DFT results

| formula | symmetry | theory | result |
|---|---|---|---|
| Sn2CdPbS4 | P2/m, #10 | DFT (PBEsol) | unit cell volume 185.9 Å³; number of atoms in the cell 8 |
| ZnBa2Se3 | Pnma, #62 | r2SCAN+rVV10 | cell volume (24 atoms) 707.3 Å³ |